First-principles data

Hole carriers in rhombohedral Ga$_{7}$S$_{10}$ in R32, #155 was studied in r²SCAN+SOC (remark: The holes are so heavy that they may hop rather than move in bands, which the calculation assumes), where its Seebeck coefficient S at T = 300 K and doping concentration 1e+18 cm⁻³ equals 715 μV K⁻¹, its Seebeck coefficient S at T = 300 K and doping concentration 1e+19 cm⁻³ equals 516 μV K⁻¹, its Seebeck coefficient S at T = 300 K and doping concentration 1e+20 cm⁻³ equals 316 μV K⁻¹ and its Seebeck coefficient S at T = 300 K and doping concentration 1e+21 cm⁻³ equals 104 μV K⁻¹.

Within r²SCAN+SOC, electrons in BaSr4Te5 in I4/mmm is found to have a Seebeck coefficient S at T = 300 K and doping concentration 1e+18 cm⁻³ of -442 μV K⁻¹, a Seebeck coefficient S at T = 300 K and doping concentration 1e+19 cm⁻³ of -251 μV K⁻¹, a Seebeck coefficient S at T = 300 K and doping concentration 1e+20 cm⁻³ of -102 μV K⁻¹ and a Seebeck coefficient S at T = 300 K and doping concentration 1e+21 cm⁻³ of -23 μV K⁻¹.

Within r²SCAN+SOC, electrons in the conduction band of monoclinic ZrCa$_{2}$Si$_{4}$O$_{12}$ in P2$_{1}$/m, #11 is found to have a Seebeck coefficient S at T = 300 K and doping concentration 1e+18 cm⁻³ of -595 μV K⁻¹, a Seebeck coefficient S at T = 300 K and doping concentration 1e+19 cm⁻³ of -400 μV K⁻¹, a Seebeck coefficient S at T = 300 K and doping concentration 1e+20 cm⁻³ of -226 μV K⁻¹ and a Seebeck coefficient S at T = 300 K and doping concentration 1e+21 cm⁻³ of -92 μV K⁻¹.

Hole carriers in monoclinic TaRhCa$_{2}$O$_{6}$ in P2$_{1}$/c, #14 was studied in HSE06+SOC, where its Seebeck coefficient S at T = 300 K and doping concentration 1e+18 cm⁻³ equals 715 μV K⁻¹, its Seebeck coefficient S at T = 300 K and doping concentration 1e+19 cm⁻³ equals 517 μV K⁻¹, its Seebeck coefficient S at T = 300 K and doping concentration 1e+20 cm⁻³ equals 323 μV K⁻¹ and its Seebeck coefficient S at T = 300 K and doping concentration 1e+21 cm⁻³ equals 155 μV K⁻¹.

Within r²SCAN+SOC, hole carriers in monoclinic Ca$_{5}$GeSe$_{6}$ in C2/m, #12 is found to have a Seebeck coefficient S at T = 300 K and doping concentration 1e+18 cm⁻³ of 655 μV K⁻¹, a Seebeck coefficient S at T = 300 K and doping concentration 1e+19 cm⁻³ of 457 μV K⁻¹, a Seebeck coefficient S at T = 300 K and doping concentration 1e+20 cm⁻³ of 265 μV K⁻¹ and a Seebeck coefficient S at T = 300 K and doping concentration 1e+21 cm⁻³ of 106 μV K⁻¹.

Hole carriers in trigonal Er$_{2}$O$_{2}$Se in P$\bar{3}$m1, #164 was studied in HSE06, where its Seebeck coefficient S at T = 300 K and doping concentration 1e+18 cm⁻³ equals 572 μV K⁻¹, its Seebeck coefficient S at T = 300 K and doping concentration 1e+19 cm⁻³ equals 375 μV K⁻¹, its Seebeck coefficient S at T = 300 K and doping concentration 1e+20 cm⁻³ equals 186 μV K⁻¹ and its Seebeck coefficient S at T = 300 K and doping concentration 1e+21 cm⁻³ equals 44 μV K⁻¹.

Hole carriers in monoclinic Ca$_{5}$SrS$_{6}$ in C2/m, #12 was studied in r²SCAN+SOC, where its Seebeck coefficient S at T = 300 K and doping concentration 1e+18 cm⁻³ equals 530 μV K⁻¹, its Seebeck coefficient S at T = 300 K and doping concentration 1e+19 cm⁻³ equals 334 μV K⁻¹, its Seebeck coefficient S at T = 300 K and doping concentration 1e+20 cm⁻³ equals 161 μV K⁻¹ and its Seebeck coefficient S at T = 300 K and doping concentration 1e+21 cm⁻³ equals 59 μV K⁻¹.

Within r²SCAN+SOC, electrons in YAgZnF6 in P-31c is found to have a Seebeck coefficient S at T = 300 K and doping concentration 1e+18 cm⁻³ of -417 μV K⁻¹, a Seebeck coefficient S at T = 300 K and doping concentration 1e+19 cm⁻³ of -224 μV K⁻¹ and a Seebeck coefficient S at T = 300 K and doping concentration 1e+20 cm⁻³ of -72 μV K⁻¹.

Within r²SCAN+SOC, electrons in the conduction band of hexagonal AgLaO$_{2}$ in P6$_{3}$/mmc, #194 is found to have a Seebeck coefficient S at T = 300 K and doping concentration 1e+18 cm⁻³ of -470 μV K⁻¹, a Seebeck coefficient S at T = 300 K and doping concentration 1e+19 cm⁻³ of -277 μV K⁻¹ and a Seebeck coefficient S at T = 300 K and doping concentration 1e+21 cm⁻³ of -60 μV K⁻¹.

Within HSE06+SOC, hole carriers in cubic Ir$_{2}$ZnSe$_{4}$ in Fd$\bar{3}$m, #227 is found to have a Seebeck coefficient S at T = 300 K and doping concentration 1e+18 cm⁻³ of 684 μV K⁻¹, a Seebeck coefficient S at T = 300 K and doping concentration 1e+19 cm⁻³ of 487 μV K⁻¹, a Seebeck coefficient S at T = 300 K and doping concentration 1e+20 cm⁻³ of 295 μV K⁻¹ and a Seebeck coefficient S at T = 300 K and doping concentration 1e+21 cm⁻³ of 130 μV K⁻¹.

Within HSE06+SOC, electrons in the conduction band of monoclinic UCs$_{2}$O$_{2}$Br$_{4}$ in P2$_{1}$/c, #14 (remark: The electrons are so heavy that they may hop rather than move in bands, which the calculation assumes) is found to have a Seebeck coefficient S at T = 300 K and doping concentration 1e+18 cm⁻³ of -755 μV K⁻¹, a Seebeck coefficient S at T = 300 K and doping concentration 1e+19 cm⁻³ of -557 μV K⁻¹, a Seebeck coefficient S at T = 300 K and doping concentration 1e+20 cm⁻³ of -357 μV K⁻¹ and a Seebeck coefficient S at T = 300 K and doping concentration 1e+21 cm⁻³ of -148 μV K⁻¹.

Electrons in the conduction band of monoclinic SnHgAg$_{2}$TeS$_{3}$ in Cm, #8 was studied in r²SCAN+SOC (remark: The undoped crystal's own electrons and holes change the coefficient by 10 μV/K or more up to 10¹⁸ per cm³ at 300 K, up to 10¹⁹ at 600 K and up to 10¹⁹ at 900 K, and the second set's often at heavier doping and lower temperature too. Those values hang on the gap, and on giving electrons and holes the same relaxation time. r2SCAN usually makes a gap too narrow. HSE06 gives these bands a gap of 0.66 eV), where its Seebeck coefficient S at T = 300 K and doping concentration 1e+18 cm⁻³ equals -159 μV K⁻¹, its Seebeck coefficient S at T = 300 K and doping concentration 1e+19 cm⁻³ equals -65 μV K⁻¹ and its Seebeck coefficient S at T = 300 K and doping concentration 1e+20 cm⁻³ equals -25 μV K⁻¹.

Within r²SCAN+SOC, electrons in the conduction band of monoclinic Y$_{2}$OS$_{2}$ in P2$_{1}$/c, #14 is found to have a Seebeck coefficient S at T = 300 K and doping concentration 1e+18 cm⁻³ of -690 μV K⁻¹, a Seebeck coefficient S at T = 300 K and doping concentration 1e+19 cm⁻³ of -492 μV K⁻¹, a Seebeck coefficient S at T = 300 K and doping concentration 1e+20 cm⁻³ of -297 μV K⁻¹ and a Seebeck coefficient S at T = 300 K and doping concentration 1e+21 cm⁻³ of -123 μV K⁻¹.

Within HSE06+SOC, electrons in the conduction band of orthorhombic SnLa$_{2}$O$_{5}$ in Pnma, #62 is found to have a Seebeck coefficient S at T = 300 K and doping concentration 1e+18 cm⁻³ of -391 μV K⁻¹, a Seebeck coefficient S at T = 300 K and doping concentration 1e+19 cm⁻³ of -202 μV K⁻¹ and a Seebeck coefficient S at T = 300 K and doping concentration 1e+20 cm⁻³ of -63 μV K⁻¹.

Electrons in the conduction band of orthorhombic TaSbO$_{4}$ in Pnna, #52 was studied in HSE06+SOC, where its Seebeck coefficient S at T = 300 K and doping concentration 1e+18 cm⁻³ equals -632 μV K⁻¹, its Seebeck coefficient S at T = 300 K and doping concentration 1e+19 cm⁻³ equals -434 μV K⁻¹, its Seebeck coefficient S at T = 300 K and doping concentration 1e+20 cm⁻³ equals -246 μV K⁻¹ and its Seebeck coefficient S at T = 300 K and doping concentration 1e+21 cm⁻³ equals -92 μV K⁻¹.

Within r²SCAN+SOC, electrons in the conduction band of tetragonal ZnMgTe$_{2}$ in I$\bar{4}$2d, #122 is found to have a Seebeck coefficient S at T = 300 K and doping concentration 1e+18 cm⁻³ of -264 μV K⁻¹, a Seebeck coefficient S at T = 300 K and doping concentration 1e+19 cm⁻³ of -100 μV K⁻¹ and a Seebeck coefficient S at T = 300 K and doping concentration 1e+20 cm⁻³ of -49 μV K⁻¹.

Within r²SCAN+SOC, hole carriers in tetradymite Bi$_{2}$Te$_{2}$S (remark: The undoped crystal's own electrons and holes change the coefficient by 10 μV/K or more up to 10¹⁸ per cm³ at 300 K, up to 10¹⁹ at 600 K and up to 10²⁰ at 900 K, and the second set's often at heavier doping and lower temperature too. Those values, of which some even have their sign reversed, hang on the gap, and on giving electrons and holes the same relaxation time. r2SCAN usually makes a gap too narrow. HSE06 gives these bands a gap of 0.18 eV) is found to have a Seebeck coefficient S at T = 300 K and doping concentration 1e+18 cm⁻³ of 388 μV K⁻¹, a Seebeck coefficient S at T = 300 K and doping concentration 1e+19 cm⁻³ of 277 μV K⁻¹, a Seebeck coefficient S at T = 300 K and doping concentration 1e+20 cm⁻³ of 126 μV K⁻¹ and a Seebeck coefficient S at T = 300 K and doping concentration 1e+21 cm⁻³ of 40 μV K⁻¹.

Holes in AgBiCr4O14 in I4 was studied in r²SCAN+SOC (remark: The holes are so heavy that they may hop rather than move in bands, which the calculation assumes), where its Seebeck coefficient S at T = 300 K and doping concentration 1e+18 cm⁻³ equals 767 μV K⁻¹, its Seebeck coefficient S at T = 300 K and doping concentration 1e+19 cm⁻³ equals 568 μV K⁻¹, its Seebeck coefficient S at T = 300 K and doping concentration 1e+20 cm⁻³ equals 369 μV K⁻¹ and its Seebeck coefficient S at T = 300 K and doping concentration 1e+21 cm⁻³ equals 160 μV K⁻¹.

Within HSE06+SOC, hole carriers in trirutile Al$_{2}$TeO$_{6}$ is found to have a Seebeck coefficient S at T = 300 K and doping concentration 1e+18 cm⁻³ of 528 μV K⁻¹, a Seebeck coefficient S at T = 300 K and doping concentration 1e+19 cm⁻³ of 332 μV K⁻¹ and a Seebeck coefficient S at T = 300 K and doping concentration 1e+20 cm⁻³ of 151 μV K⁻¹.

Within r²SCAN+SOC, hole carriers in orthorhombic Ag$_{3}$SbS$_{4}$ in Pmn2$_{1}$, #31 (remark: The undoped crystal's own electrons and holes change the coefficient by 10 μV/K or more up to 10¹⁸ per cm³ at 600 K and up to 10¹⁹ at 900 K, and the second set's often at heavier doping and lower temperature too. Those values, of which some even have their sign reversed, hang on the gap, and on giving electrons and holes the same relaxation time. r2SCAN usually makes a gap too narrow. HSE06 gives these bands a gap of 1.20 eV) is found to have a Seebeck coefficient S at T = 300 K and doping concentration 1e+18 cm⁻³ of 512 μV K⁻¹, a Seebeck coefficient S at T = 300 K and doping concentration 1e+19 cm⁻³ of 320 μV K⁻¹, a Seebeck coefficient S at T = 300 K and doping concentration 1e+20 cm⁻³ of 165 μV K⁻¹ and a Seebeck coefficient S at T = 300 K and doping concentration 1e+21 cm⁻³ of 78 μV K⁻¹.

Within r²SCAN+SOC, hole carriers in langasite-type Zn$_{3}$La$_{3}$Ge$_{2}$SbO$_{14}$ (remark: The holes are so heavy that they may hop rather than move in bands, which the calculation assumes) is found to have a Seebeck coefficient S at T = 300 K and doping concentration 1e+18 cm⁻³ of 734 μV K⁻¹, a Seebeck coefficient S at T = 300 K and doping concentration 1e+19 cm⁻³ of 536 μV K⁻¹, a Seebeck coefficient S at T = 300 K and doping concentration 1e+20 cm⁻³ of 338 μV K⁻¹ and a Seebeck coefficient S at T = 300 K and doping concentration 1e+21 cm⁻³ of 149 μV K⁻¹.

Within r²SCAN+SOC, holes in Ba5Bi2O2 in C2/m (remark: The undoped crystal's own electrons and holes change the coefficient by 10 μV/K or more up to 10¹⁹ per cm³ at 900 K, and the second set's often at heavier doping and lower temperature too. Those values hang on the gap, and on giving electrons and holes the same relaxation time. r2SCAN usually makes a gap too narrow. HSE06 gives these bands a gap of 1.11 eV) is found to have a Seebeck coefficient S at T = 300 K and doping concentration 1e+18 cm⁻³ of 592 μV K⁻¹, a Seebeck coefficient S at T = 300 K and doping concentration 1e+19 cm⁻³ of 397 μV K⁻¹, a Seebeck coefficient S at T = 300 K and doping concentration 1e+20 cm⁻³ of 225 μV K⁻¹ and a Seebeck coefficient S at T = 300 K and doping concentration 1e+21 cm⁻³ of 82 μV K⁻¹.

Electrons in the conduction band of InHf$_{2}$C MAX phase was studied in r²SCAN+SOC (remark: The undoped crystal's own electrons and holes change the coefficient by 10 μV/K or more up to 10²¹ per cm³ at 300 K, up to 10²¹ at 600 K and up to 10²¹ at 900 K, and the second set's often at heavier doping and lower temperature too. Those values, of which some even have their sign reversed, hang on the overlap, and on giving electrons and holes the same relaxation time. r2SCAN can close a real gap), where its Seebeck coefficient S at T = 300 K and doping concentration 1e+18 cm⁻³ equals 1 μV K⁻¹, its Seebeck coefficient S at T = 300 K and doping concentration 1e+19 cm⁻³ equals 1 μV K⁻¹, its Seebeck coefficient S at T = 300 K and doping concentration 1e+20 cm⁻³ equals 1 μV K⁻¹ and its Seebeck coefficient S at T = 300 K and doping concentration 1e+21 cm⁻³ equals 2 μV K⁻¹.

Electrons in SrBeF4 in P21/c was studied in r²SCAN+SOC, where its Seebeck coefficient S at T = 300 K and doping concentration 1e+18 cm⁻³ equals -416 μV K⁻¹, its Seebeck coefficient S at T = 300 K and doping concentration 1e+19 cm⁻³ equals -224 μV K⁻¹ and its Seebeck coefficient S at T = 300 K and doping concentration 1e+20 cm⁻³ equals -74 μV K⁻¹.

Within HSE06+SOC, electrons in the conduction band of monoclinic ZnAs$_{2}$ in P2$_{1}$/c, #14 is found to have a Seebeck coefficient S at T = 300 K and doping concentration 1e+18 cm⁻³ of -281 μV K⁻¹, a Seebeck coefficient S at T = 300 K and doping concentration 1e+19 cm⁻³ of -114 μV K⁻¹, a Seebeck coefficient S at T = 300 K and doping concentration 1e+20 cm⁻³ of -74 μV K⁻¹ and a Seebeck coefficient S at T = 300 K and doping concentration 1e+21 cm⁻³ of -36 μV K⁻¹.

Within HSE06+SOC, electrons in the conduction band of triclinic Li$_{3}$GaB$_{2}$O$_{6}$ in P$\bar{1}$, #2 is found to have a Seebeck coefficient S at T = 300 K and doping concentration 1e+18 cm⁻³ of -434 μV K⁻¹, a Seebeck coefficient S at T = 300 K and doping concentration 1e+19 cm⁻³ of -241 μV K⁻¹ and a Seebeck coefficient S at T = 300 K and doping concentration 1e+20 cm⁻³ of -84 μV K⁻¹.

Within HSE06+SOC, hole carriers in monoclinic BaSF in C2/m, #12 is found to have a Seebeck coefficient S at T = 300 K and doping concentration 1e+18 cm⁻³ of 741 μV K⁻¹, a Seebeck coefficient S at T = 300 K and doping concentration 1e+19 cm⁻³ of 543 μV K⁻¹, a Seebeck coefficient S at T = 300 K and doping concentration 1e+20 cm⁻³ of 344 μV K⁻¹ and a Seebeck coefficient S at T = 300 K and doping concentration 1e+21 cm⁻³ of 143 μV K⁻¹.

Within r²SCAN+SOC, hole carriers in trigonal CaSr$_{2}$Te$_{3}$ in P$\bar{3}$m1, #164 is found to have a Seebeck coefficient S at T = 300 K and doping concentration 1e+18 cm⁻³ of 458 μV K⁻¹, a Seebeck coefficient S at T = 300 K and doping concentration 1e+19 cm⁻³ of 264 μV K⁻¹ and a Seebeck coefficient S at T = 300 K and doping concentration 1e+20 cm⁻³ of 101 μV K⁻¹.

Within HSE06+SOC, holes in Ca3B2S6 in C2/c is found to have a Seebeck coefficient S at T = 300 K and doping concentration 1e+18 cm⁻³ of 647 μV K⁻¹, a Seebeck coefficient S at T = 300 K and doping concentration 1e+19 cm⁻³ of 448 μV K⁻¹ and a Seebeck coefficient S at T = 300 K and doping concentration 1e+20 cm⁻³ of 250 μV K⁻¹.

Within HSE06+SOC, electrons in the conduction band of kilchoanite (Ca$_{3}$Si$_{2}$O$_{7}$) is found to have a Seebeck coefficient S at T = 300 K and doping concentration 1e+18 cm⁻³ of -405 μV K⁻¹, a Seebeck coefficient S at T = 300 K and doping concentration 1e+19 cm⁻³ of -215 μV K⁻¹ and a Seebeck coefficient S at T = 300 K and doping concentration 1e+20 cm⁻³ of -68 μV K⁻¹.

Electrons in the conduction band of tetragonal Bi$_{2}$CaO$_{6}$ in P4$_{2}$/mnm, #136 was studied in HSE06+SOC, where its Seebeck coefficient S at T = 300 K and doping concentration 1e+18 cm⁻³ equals -328 μV K⁻¹, its Seebeck coefficient S at T = 300 K and doping concentration 1e+19 cm⁻³ equals -147 μV K⁻¹ and its Seebeck coefficient S at T = 300 K and doping concentration 1e+20 cm⁻³ equals -41 μV K⁻¹.

Hole carriers in monoclinic BeZnSe$_{2}$ in Cm, #8 was studied in r²SCAN+SOC, where its Seebeck coefficient S at T = 300 K and doping concentration 1e+18 cm⁻³ equals 436 μV K⁻¹, its Seebeck coefficient S at T = 300 K and doping concentration 1e+19 cm⁻³ equals 248 μV K⁻¹, its Seebeck coefficient S at T = 300 K and doping concentration 1e+20 cm⁻³ equals 112 μV K⁻¹ and its Seebeck coefficient S at T = 300 K and doping concentration 1e+21 cm⁻³ equals 46 μV K⁻¹.